Calculated properties

formula  symmetry  case  functional  remark  result
LiScO₂  R3̄m  -  r2SCANh  -  calculated min. direct gap 6.23 eV; calculated density 3.46 g/cm^3
TiReFeCo  P4mm  (110) surface, 8.3 Å film  DFT (LDA)  -  calculated E_g 0.00 eV
ZrSiC₂  R3m  -  PET-MAD-S 1.6+D3(BJ) (machine-learned potential)  -  formation energy -0.05 eV/atom
AgHF₂  R3̄m  -  DFT-PBE  without LO-TO splitting  maximum zone-center phonon frequency (no LO-TO splitting) 1566 cm^-1